DFT results

Formula, Symmetry, Case, Functional, Remark, Result, measured
Ba3Fe2O9W, P-3m1, temperature: 300 K, r²SCAN+U, -, lattice contribution to the thermal conductivity parallel to a 4.4 W/m·K; b-direction phonon thermal conductivity kph 4.4 W/m·K; c-axis lattice thermal conductivity 5.0 W/m·K, -
AsNb9O25, P4/n, +1.5% uniaxial deformation along [110], PET-MAD-S 1.6 (machine-learned potential), -, E_strain 1.788 meV/atom; tension-positive uniaxial stress 2.842 GPa, -
CuSSb, Pnma, -, DFT-HSE06, -, volume 23 Å3/atom, -
wolframite-type O4ScTa, -, "Ag dopant on a Sc site (Ag_Sc), 1 out of 4", DFT-HSE06, -, "lattice parameter a 4.797 Å; b 5.711 Å; c 5.127 Å; ⟨dNN⟩ (dopant site, 6-fold coordination) 2.151 Å; volumetric strain based on volume per atom 0.752 %", -
Ag2As2CaLi2, R-3m, "neutral As-on-Ag antisite (As_Ag), 28-atom supercell, elemental reference states", DFT-r2SCAN, -, E_form 1.0 eV, -
Al2Ba8Mg2O30OsSr2Ta2W3, Immm, -, r²SCAN+U, without spin-orbit coupling, calculated Eg 0.2 eV, -
Nb3S4, P63/m, -, DFT-r2SCAN, -, "ωp 1.72 eV; Fermi velocity vF (rms) 2.04 ×10⁵ m/s; ρ·λ 40.7 ×10⁻¹⁶ Ω m²; ħω_p,min 0.86 eV; largest principal plasma frequency 2.73 eV; ρ × λ (best axis) 18.1 ×10⁻¹⁶ Ω m²", -
zinc-blende GaP, -, -, DFT-HSE06, -, calculated minimum vertical gap between the valence and conduction bands 2.72 eV; density ρ 4.09 g/cm3; energy relative to competing phases -453 meV/atom, "smallest direct gap = 2.77 eV (E0 transition), density = 4.133 g/cm³ (single crystal)"